According to r²SCAN, holmium gallium garnet (Ho3Ga5O12) (evaluated at temperature T = 300 K) has an isotope-pure lattice thermal conductivity (LTC) of 6.6 W/(m K), a volumetric heat capacity at constant volume of 2.76 MJ/(m³ K), a heat-capacity-weighted anharmonic linewidth (% of frequency) of 1.9 and a cubic anharmonic force as a percentage of the harmonic force at classical thermal displacements of 15.